[N12] YSb2O4Cl in P4/mmm: unit cell volume = 121.5 Å³, number of formula units Z = 1
[DFT-PBEsol] CaMg2BiAs in P3m1: unit cell volume = 130.5 Å³, number of formula units Z = 1
[r²SCAN+U+rVV10] Cs2BaMnBr6 in Fm-3m: unit cell volume = 1529 Å³, number of formula units Z = 4
[DFT-PBEsol] TaNi2Si2 in I4/mmm: unit cell volume = 126.0 Å³, number of atoms in the cell = 10
[MACE-MPA-0 (machine-learned potential)] NbNO in C2/m: unit cell volume = 339.8 Å³, number of atoms in the cell = 24, volume per atom = 14.16 Å³
[DFT-PBEsol] Fe2PdPtTe8 in C2/m: unit cell volume = 550.6 Å³, number of atoms in the cell = 24
[LAK] GaAl2As3 in I-4m2: unit cell volume = 284.1 Å³, number of formula units Z = 2
[DFT-r2SCAN] PdGaSn in Pnma: unit cell volume = 237.8 Å³, number of atoms in the cell = 12
[DFT-r2SCAN] AlB2AsPSb in Cm: unit cell volume (Z = 4) = 420.7 Å³
[HSE06+D3] PbBi2O4 in R-3m: unit cell volume (hexagonal axes, 21 atoms) = 400.1 Å³
[PET-MAD-S 1.6 (machine-learned potential)] LaYRu6Si4 in P6/mmm: unit cell volume (Z = 1) = 195.5 Å³
[revTPSS] Sc4Zr2Nb4GeC8 in P2/m: unit cell volume (Z = 1) = 260.3 Å³
[DFT-r2SCAN] NaLuHg2O4 in P2/m: unit cell volume = 125.2 Å³, number of atoms in the cell = 8, volume per atom = 15.65 Å³
[DFT-PBEsol] cubic barium stannate: unit cell volume (Z = 1) = 70.58 Å³, volume per atom = 14.12 Å³
[DFT-r2SCAN] Mg(BF4)I in P3: unit cell volume (7 atoms) = 131.0 Å³, volume per atom = 18.71 Å³
[DFT-r2SCAN] chalcopyrite MgSiN2 in I-42d: unit cell volume (Z = 4) = 169.0 Å³
[DFT-r2SCAN] Ni3Pd2Cu3 in R-3m: unit cell volume (hexagonal axes) = 289.0 Å³, number of atoms in the cell = 24
[HSE06+D3] ordered ZnHf0.5Ti0.5N2 in Cm: unit cell volume (16 atoms) = 176.8 Å³
[r²SCAN+D3(BJ)] Sb2Se2S in C2/m: unit cell volume (Z = 2) = 261.1 Å³
[DFT-r2SCAN] ordered Hf0.25Zr0.75N in Pm-3m: unit cell volume = 95.49 Å³, number of atoms in the cell = 8
[DFT-PBEsol] RbLaAu4O8 in I-4: unit cell volume = 401.7 Å³, number of atoms in the cell = 28, volume per atom = 14.35 Å³
[MACE-MPA-0 (machine-learned potential)] CdZn3Te4 in P-43m: unit cell volume = 252.0 Å³, number of formula units Z = 1
[DFT-r2SCAN] Ti2VCo in P4/mmm: unit cell volume (Z = 1) = 58.04 Å³
[r²SCAN+rVV10] MgSO2 in P-1: unit cell volume = 953.3 Å³, number of formula units Z = 18